When orthorhombic AsBa2Mn2P3 in #44 is calculated with r²SCAN, the total magnetic moment per formula unit is 0.00 μB.
When rhombohedral AuBa3IrRa3 in #146 is calculated with r²SCAN, the total magnetic moment per formula unit is 0.00 μB.